DFT results

Ta$_4$GaGeC$_2$ (#187) | r2SCAN | atomic volume 14.2 A^3/atom
Ce2Mo2C3 (C2/m) | r2SCAN | atomic volume 15.2 A^3/atom
Ag$_2$GaAlO$_4$ (#164) | r2SCAN | atomic volume 11.5 A^3/atom
CoIn5 (I4/mcm) | SevenNet-0 (machine-learned potential) | atomic volume 22.5 A^3/atom
Ca₂HFBr₂ (P4̄m2) | HSE06 | atomic volume 21.8 A^3/atom
Na3Sc2TiSe6 (P-3m1) | r2SCAN | atomic volume 22.4 A^3/atom
CuC$_2$N$_3$ (copper(I) dicyanamide) (#63), uniaxially strained by -2% along [001] | rev-vdW-DF2 | atomic volume 13.3 A^3/atom
NaCu2HgF8 (I422) | r2SCAN | atomic volume 12.4 A^3/atom